Calculated properties

1. Co₄FeMnTi₂ in P4/mmm: r²SCAN conventional cell volume (Z = 1) 99.28 Å³
2. Au₈In in I4/mmm: GGA-PBEsol conventional cell volume (Z = 2) 312.8 Å³
3. CdCu₂S₂SnTe₂ in Fmm2: r²SCAN+rVV10 conventional cell volume (Z = 4) 801.9 Å³
4. Hg₃S₂Se in P3̄m1: PET-OMAD-S (machine-learned potential) conventional cell volume (6 atoms) 126.3 Å³, volume per atom 21.05 Å³
5. Ca7LaF16 in Fm-3m: PBE0 conventional cell volume 1356 Å³, number of formula units Z 4
6. Al₃Zr₄ in P6/mmm: r²SCAN conventional cell volume 137.9 Å³, number of atoms in the cell 7
7. AuCu in P6̄m2: DFT-LDA conventional cell volume (2 atoms) 28.66 Å³
8. Co₂Ge₆Ni in P3̄m1: MACE-MPA-0 (machine-learned potential) conventional cell volume (Z = 1) 138.3 Å³, volume per atom 15.37 Å³